DFT results

[r2SCAN meta-GGA] RuPt (R-3m): energy above hull = 26 meV/atom, cohesive energy = 6.00 eV/atom, states at Fermi level = 0.86 per eV per atom, unenhanced Sommerfeld coefficient = 4.08 mJ/(mol K²), density = 17.02 g/cm³, formation energy with spin-orbit coupling = -0.003 eV/atom
[r2SCAN meta-GGA] MoNiB (P21/m): energy above hull = 54 meV/atom, cohesive energy = 5.86 eV/atom, states at Fermi level = 0.61 per eV per atom, unenhanced Sommerfeld coefficient = 4.35 mJ/(mol K²), density = 8.95 g/cm³
[r2SCAN meta-GGA] ZnMnTiS4 (Imma): energy above hull = 54 meV/atom, cohesive energy = 4.22 eV/atom, states at Fermi level = 0.28 per eV per atom, unenhanced Sommerfeld coefficient = 4.69 mJ/(mol K²), density = 3.72 g/cm³
[r2SCAN meta-GGA] Li5Cr2N5 (P-1): energy above hull = 78 meV/atom, cohesive energy = 3.93 eV/atom, states at Fermi level = 0.11 per eV per atom, unenhanced Sommerfeld coefficient = 3.0 mJ/(mol K²), density = 2.95 g/cm³
[r2SCAN meta-GGA] La2AgGa2 (C2/m): energy above hull = 30 meV/atom, cohesive energy = 3.87 eV/atom, states at Fermi level = 0.69 per eV per atom, unenhanced Sommerfeld coefficient = 8.10 mJ/(mol K²), density = 6.82 g/cm³
[r2SCAN meta-GGA] YIr3B4 (P63/m): energy above hull = 90 meV/atom, cohesive energy = 6.84 eV/atom, states at Fermi level = 0.11 per eV per atom, unenhanced Sommerfeld coefficient = 2.08 mJ/(mol K²), density = 13 g/cm³, formation energy with spin-orbit coupling = -0.541 eV/atom
[r2SCAN meta-GGA] Y3FeC4 (Immm): energy above hull = 120 meV/atom, cohesive energy = 6.23 eV/atom, states at Fermi level = 0.28 per eV per atom, unenhanced Sommerfeld coefficient = 5.28 mJ/(mol K²), density = 5.57 g/cm³
[r²SCAN+rVV10] Sr3CaNi2 (C2/m): energy above hull = 62 meV/atom, cohesive energy = 2.97 eV/atom, states at Fermi level = 0.54 per eV per atom, unenhanced Sommerfeld coefficient = 7.68 mJ/(mol K²), density = 3.39 g/cm³
[r2SCAN meta-GGA] EuZrAs2 (R-3m): energy above hull = 0.0 meV/atom, cohesive energy = 4.87 eV/atom, states at Fermi level = 0.45 per eV per atom, unenhanced Sommerfeld coefficient = 4.20 mJ/(mol K²), density = 6.89 g/cm³
[r2SCAN meta-GGA] Nb12ZnIn3 (Pmmm): energy above hull = 49 meV/atom, cohesive energy = 5.40 eV/atom, states at Fermi level = 1.28 per eV per atom, unenhanced Sommerfeld coefficient = 48.3 mJ/(mol K²), density = 8.65 g/cm³
[r2SCAN meta-GGA] Zr4GaSb (P4/mcc): energy above hull = 81 meV/atom, cohesive energy = 5.30 eV/atom, states at Fermi level = 0.51 per eV per atom, unenhanced Sommerfeld coefficient = 7.20 mJ/(mol K²), density = 7.14 g/cm³, formation energy with spin-orbit coupling = -0.604 eV/atom
[r2SCAN meta-GGA] BaZn2Ga2 (I4/mmm): energy above hull = 20 meV/atom, cohesive energy = 2.52 eV/atom, states at Fermi level = 0.39 per eV per atom, unenhanced Sommerfeld coefficient = 4.55 mJ/(mol K²), density = 6.18 g/cm³
[r2SCAN meta-GGA] Fe2GaSi (P4/mmm): energy above hull = 141 meV/atom, cohesive energy = 4.27 eV/atom, states at Fermi level = 0.71 per eV per atom, unenhanced Sommerfeld coefficient = 6.72 mJ/(mol K²), density = 8.00 g/cm³
[r2SCAN meta-GGA] Nb2Rh5Si (Pbam): energy above hull = 45 meV/atom, cohesive energy = 6.25 eV/atom, states at Fermi level = 0.77 per eV per atom, unenhanced Sommerfeld coefficient = 14.56 mJ/(mol K²), density = 10.51 g/cm³
[r2SCAN meta-GGA] V5GeSi2 (I4/mcm): energy above hull = 33 meV/atom, cohesive energy = 5.10 eV/atom, states at Fermi level = 0.54 per eV per atom, unenhanced Sommerfeld coefficient = 10.16 mJ/(mol K²), density = 6.01 g/cm³
[r2SCAN meta-GGA] La2IrAu (P21/m): energy above hull = 21 meV/atom, cohesive energy = 5.48 eV/atom, states at Fermi level = 0.69 per eV per atom, unenhanced Sommerfeld coefficient = 6.52 mJ/(mol K²), density = 10.62 g/cm³, formation energy with spin-orbit coupling = -0.864 eV/atom
[r2SCAN meta-GGA] Y2C2S (C2/c): energy above hull = 49 meV/atom, cohesive energy = 6.47 eV/atom, states at Fermi level = 0.25 per eV per atom, unenhanced Sommerfeld coefficient = 2.90 mJ/(mol K²), density = 4.51 g/cm³
[r2SCAN meta-GGA] Ta5NbSn2 (P-4m2): energy above hull = 4 meV/atom, cohesive energy = 6.70 eV/atom, states at Fermi level = 1.16 per eV per atom, unenhanced Sommerfeld coefficient = 21.84 mJ/(mol K²), density = 13.81 g/cm³, formation energy with spin-orbit coupling = -0.115 eV/atom
[r2SCAN meta-GGA] Fe2HfSb (P63/mmc): energy above hull = 193 meV/atom, cohesive energy = 4.68 eV/atom, states at Fermi level = 0.55 per eV per atom, unenhanced Sommerfeld coefficient = 5.20 mJ/(mol K²), density = 10.48 g/cm³, formation energy with spin-orbit coupling = -0.118 eV/atom
[r2SCAN meta-GGA] SrCaLa2Rh (P4/mmm): energy above hull = 50 meV/atom, cohesive energy = 3.76 eV/atom, states at Fermi level = 0.76 per eV per atom, unenhanced Sommerfeld coefficient = 9.00 mJ/(mol K²), density = 4.45 g/cm³
[r2SCAN meta-GGA] PdAu2Ge4 (P2/m): energy above hull = 128 meV/atom, cohesive energy = 3.77 eV/atom, states at Fermi level = 0.35 per eV per atom, unenhanced Sommerfeld coefficient = 5.74 mJ/(mol K²), density = 9.49 g/cm³, formation energy with spin-orbit coupling = -0.001 eV/atom
[r²SCAN+rVV10] InHf4Te8 (R-3m): energy above hull = 45 meV/atom, cohesive energy = 4.66 eV/atom, states at Fermi level = 0.34 per eV per atom, unenhanced Sommerfeld coefficient = 10.4 mJ/(mol K²), density = 7.18 g/cm³, formation energy with spin-orbit coupling = -0.853 eV/atom
[r2SCAN meta-GGA] YZr2 (Cmcm): energy above hull = 93 meV/atom, cohesive energy = 5.07 eV/atom, states at Fermi level = 1.09 per eV per atom, unenhanced Sommerfeld coefficient = 7.71 mJ/(mol K²), density = 5.75 g/cm³
[r2SCAN meta-GGA] Ra2LaPtO6 (Fm-3m): energy above hull = 0.0 meV/atom, cohesive energy = 5.33 eV/atom, states at Fermi level = 0.56 per eV per atom, unenhanced Sommerfeld coefficient = 13.3 mJ/(mol K²), density = 9.02 g/cm³, formation energy with spin-orbit coupling = -2.392 eV/atom